{"formula": "InIrRhZr", "sg": "I-4m2", "xc": "r2SCAN", "DOS at the Fermi level [per eV per atom]": 0.25}
{"formula": "SnAg3", "sg": "I4/mmm", "xc": "r2SCAN", "DOS at the Fermi level [per eV per atom]": 0.30}
{"formula": "Y2Au8Ga", "sg": "Immm", "xc": "r2SCAN", "DOS at the Fermi level [per eV per atom]": 0.33}
{"formula": "Ga2RuCa", "sg": "Pnma", "xc": "r2SCAN", "DOS at the Fermi level [per eV per atom]": 0.48}
{"formula": "BiMgCa2N", "sg": "P4/mmm", "xc": "r2SCAN", "DOS at the Fermi level [per eV per atom]": 0.013}
{"formula": "Ga4Zn3Ba2Ge", "sg": "P-4m2", "xc": "r2SCAN", "DOS at the Fermi level [per eV per atom]": 0.34}
{"formula": "Mn4Sc2Si3C3", "sg": "C2/c", "xc": "r2SCAN", "DOS at the Fermi level [per eV per atom]": 0.32}
{"formula": "Nb5Ti5Si6", "sg": "Amm2", "xc": "r2SCAN", "DOS at the Fermi level [per eV per atom]": 0.71}